Computed values

BeAl<sub>4</sub>SbAs<sub>3</sub>Te [Cm]
functional: r2SCAN
cell volume: 481.4 Å³
number of atoms in the cell: 20
volume per atom: 24.07 Å³

CuMgCrTe3 [P-31m]
functional: r2SCAN+rVV10
volume of the conventional unit cell: 295.1 Å³
number of atoms in the cell: 12